crystal	space group	theory	result
YCoC	P4_2/mmc	r²SCAN+SOC	orbital contribution to the Co magnetic moment with spins oriented along the c axis 0.049 μ_B; orbital magnetic moment of cobalt with spins along the a axis 0.062 μ_B
Ti2CoAg	P4/mmm	r²SCAN+SOC	orbital contribution to the Co magnetic moment with spins oriented along the c axis 0.038 μ_B; orbital contribution to the Ag magnetic moment with spins oriented along the c axis 0.001 μ_B; orbital magnetic moment of cobalt with spins along the a axis 0.035 μ_B